First-principles data

NaTiVS₄ (space group Cm) / DFT-r2SCAN / heat capacity at constant volume (50 K): 33.6 J/(mol K) / heat capacity at constant volume (100 K): 87.5 J/(mol K) / heat capacity at constant volume (200 K): 140.7 J/(mol K) / heat capacity at constant volume (298 K): 157.5 J/(mol K) / heat capacity at constant volume (600 K): 170.1 J/(mol K) / heat capacity at constant volume (1000 K): 172.9 J/(mol K)
LiCoPO₄ (space group C2/c) / r2SCAN+U / heat capacity at constant volume (50 K): 11.2 J/(mol K) / heat capacity at constant volume (100 K): 42.7 J/(mol K) / heat capacity at constant volume (200 K): 90.3 J/(mol K) / heat capacity at constant volume (298 K): 117.6 J/(mol K) / heat capacity at constant volume (600 K): 153.3 J/(mol K) / heat capacity at constant volume (1000 K): 165.9 J/(mol K)
Ca(NH₃)₂(BH₄)₂ (space group Pbcn) / r2SCAN+rVV10 / heat capacity at constant volume (50 K): 36 J/(mol K) / heat capacity at constant volume (100 K): 95 J/(mol K) / heat capacity at constant volume (200 K): 165 J/(mol K) / heat capacity at constant volume (298 K): 203 J/(mol K) / heat capacity at constant volume (600 K): 287 J/(mol K) / heat capacity at constant volume (1000 K): 355 J/(mol K)
half-Heusler VCoSn (space group F-43m) / DFT-r2SCAN / heat capacity at constant volume (50 K): 13.8 J/(mol K) / heat capacity at constant volume (100 K): 38.4 J/(mol K) / heat capacity at constant volume (200 K): 61.5 J/(mol K) / heat capacity at constant volume (298 K): 68.4 J/(mol K) / heat capacity at constant volume (600 K): 73.2 J/(mol K) / heat capacity at constant volume (1000 K): 74.1 J/(mol K)
MnAl₂Te₄ (space group I4̄2m) / r2SCAN+rVV10 / heat capacity at constant volume (50 K): 69.3 J/(mol K) / heat capacity at constant volume (100 K): 114.8 J/(mol K) / heat capacity at constant volume (200 K): 151.9 J/(mol K) / heat capacity at constant volume (298 K): 163.8 J/(mol K) / heat capacity at constant volume (600 K): 171.5 J/(mol K) / heat capacity at constant volume (1000 K): 173.6 J/(mol K)
MgIn (space group P4/mmm) / DFT-r2SCAN / heat capacity at constant volume (50 K): 21.8 J/(mol K) / heat capacity at constant volume (100 K): 37.4 J/(mol K) / heat capacity at constant volume (200 K): 46.0 J/(mol K) / heat capacity at constant volume (298 K): 48.0 J/(mol K) / heat capacity at constant volume (600 K): 49.4 J/(mol K) / heat capacity at constant volume (1000 K): 49.8 J/(mol K)
VSe₃ (space group P2₁/m) / r2SCAN+rVV10 / heat capacity at constant volume (50 K): 31.2 J/(mol K) / heat capacity at constant volume (100 K): 62.8 J/(mol K) / heat capacity at constant volume (200 K): 86.8 J/(mol K) / heat capacity at constant volume (298 K): 93.2 J/(mol K) / heat capacity at constant volume (600 K): 98.0 J/(mol K) / heat capacity at constant volume (1000 K): 99.2 J/(mol K)
NaBaBO₃ (space group C2/m) / DFT-r2SCAN / heat capacity at constant volume (50 K): 24.6 J/(mol K) / heat capacity at constant volume (100 K): 60.6 J/(mol K) / heat capacity at constant volume (200 K): 92.4 J/(mol K) / heat capacity at constant volume (298 K): 108.6 J/(mol K) / heat capacity at constant volume (600 K): 132.6 J/(mol K) / heat capacity at constant volume (1000 K): 142.2 J/(mol K)
Ca₃AlN₃ (space group Cmce) / DFT-r2SCAN / heat capacity at constant volume (50 K): 16.8 J/(mol K) / heat capacity at constant volume (100 K): 55.3 J/(mol K) / heat capacity at constant volume (200 K): 111.3 J/(mol K) / heat capacity at constant volume (298 K): 137.9 J/(mol K) / heat capacity at constant volume (600 K): 163.8 J/(mol K) / heat capacity at constant volume (1000 K): 170.8 J/(mol K)
HoCoGe (space group Pnma) / DFT-r2SCAN / heat capacity at constant volume (50 K): 23.7 J/(mol K) / heat capacity at constant volume (100 K): 51.3 J/(mol K) / heat capacity at constant volume (200 K): 67.5 J/(mol K) / heat capacity at constant volume (298 K): 71.4 J/(mol K) / heat capacity at constant volume (600 K): 74.1 J/(mol K) / heat capacity at constant volume (1000 K): 74.4 J/(mol K)
CaCd₂P₂ (space group P3̄m1) / DFT-r2SCAN / heat capacity at constant volume (50 K): 40.5 J/(mol K) / heat capacity at constant volume (100 K): 79.0 J/(mol K) / heat capacity at constant volume (200 K): 108.5 J/(mol K) / heat capacity at constant volume (298 K): 117.0 J/(mol K) / heat capacity at constant volume (600 K): 122.5 J/(mol K) / heat capacity at constant volume (1000 K): 124.0 J/(mol K)
SrPtRuO₆ (space group P312) / DFT-r2SCAN / heat capacity at constant volume (50 K): 33.3 J/(mol K) / heat capacity at constant volume (100 K): 76.5 J/(mol K) / heat capacity at constant volume (200 K): 138.6 J/(mol K) / heat capacity at constant volume (298 K): 173.7 J/(mol K) / heat capacity at constant volume (600 K): 208.8 J/(mol K) / heat capacity at constant volume (1000 K): 218.7 J/(mol K)
MgHfN₂ (space group Pnma) / DFT-r2SCAN / heat capacity at constant volume (50 K): 9.2 J/(mol K) / heat capacity at constant volume (100 K): 26.0 J/(mol K) / heat capacity at constant volume (200 K): 56.4 J/(mol K) / heat capacity at constant volume (298 K): 74.0 J/(mol K) / heat capacity at constant volume (600 K): 91.6 J/(mol K) / heat capacity at constant volume (1000 K): 96.8 J/(mol K)
KPd2F5 (space group Pnma) / DFT-r2SCAN / heat capacity at constant volume (50 K): 51.2 J/(mol K) / heat capacity at constant volume (100 K): 101.6 J/(mol K) / heat capacity at constant volume (200 K): 153.6 J/(mol K) / heat capacity at constant volume (298 K): 174.4 J/(mol K) / heat capacity at constant volume (600 K): 192.8 J/(mol K) / heat capacity at constant volume (1000 K): 196.8 J/(mol K)
Mg2InPN4 (space group Pmn21) / DFT-r2SCAN / heat capacity at constant volume (50 K): 12.8 J/(mol K) / heat capacity at constant volume (100 K): 40.8 J/(mol K) / heat capacity at constant volume (200 K): 95.2 J/(mol K) / heat capacity at constant volume (298 K): 132.0 J/(mol K) / heat capacity at constant volume (600 K): 176.0 J/(mol K) / heat capacity at constant volume (1000 K): 190.4 J/(mol K)
Al2IrO6 (space group P42/mnm) / DFT-r2SCAN / heat capacity at constant volume (50 K): 9.0 J/(mol K) / heat capacity at constant volume (100 K): 36.9 J/(mol K) / heat capacity at constant volume (200 K): 105.3 J/(mol K) / heat capacity at constant volume (298 K): 150.3 J/(mol K) / heat capacity at constant volume (600 K): 200.7 J/(mol K) / heat capacity at constant volume (1000 K): 215.1 J/(mol K)